amorphous S48Sb25Ge17Si10 / HSE06 hybrid DFT (remark: a learned potential made the glass) / calculated gap without tail states 2.036 eV